Calculated properties

DFT (r2SCAN) run on WVO4 in I41md, +3% uniaxial strain along [100] finished: lattice constant c = 5.554 Å, density = 7.764 g/cm³, mean distance to the nearest neighbour = 1.943 Å, shortest distance from V to its first shell of neighbours = 1.873 Å, longest distance from V to its first shell of neighbours = 2.174 Å, mean transverse strain = -0.606 %
r2SCAN+rVV10 run on SnPt2MoTe8 in P2/m (remark: doubtful: two programs disagree under rev-vdW-DF2) finished: lattice constant c = 11.58 Å